{"compound": "YCd3", "space_group": "Cmcm", "method": "r²SCAN+rVV10", "total magnetic moment per formula unit [μB]": 0.00}
{"compound": "Sr₂Te₇O₁₆", "space_group": "P3, #143", "method": "HSE06", "total spin moment per formula unit [μB]": 0.00}
{"compound": "HfZr2TiS8", "space_group": "Pmm2", "method": "PBE", "magnetic moment [μB per formula unit]": 0.27}
{"compound": "BaRu₂O₆", "space_group": "P6₃/mmc, #194", "method": "r2SCAN", "net moment [μB/formula unit]": 0.00}
{"compound": "BaMg₆Ag₄", "space_group": "P-6m2, #187", "method": "r2SCAN", "total spin moment per formula unit [μB]": 0.00}
{"compound": "CeCrAsS", "space_group": "P4/nmm, #129", "method": "PBE", "magnetic moment [μB per formula unit]": 0.00}
{"compound": "GaMnIr2", "space_group": "P4/mmm", "method": "PBEsol+SOC", "remark": "other calculations of this phase find no net moment", "net moment per formula unit [μB]": 3.98}
{"compound": "Cs2MnF5", "space_group": "P4/mmm", "method": "PBEsol", "remark": "not the ground state", "total spin moment [μB/formula unit]": 4.0}
{"compound": "SrCo₂NiF₈", "space_group": "P2/m, #10", "method": "r2SCAN", "remark": "not the ground state", "net magnetic moment [μB per formula unit]": 8.00}
{"compound": "La₂ZnO₄", "space_group": "I4/mmm, #139", "method": "r2SCAN", "total spin moment [μB/formula unit]": 0.00}
{"compound": "ZnSc₈Hf₃Zr₄N₁₆", "space_group": "R-3m, #166", "method": "r2SCAN", "net magnetic moment [μB per formula unit]": 0.00}
{"compound": "Ru2TiSb", "space_group": "I4/mmm", "method": "r²SCAN-L", "net magnetic moment per formula unit [μB]": 0.00}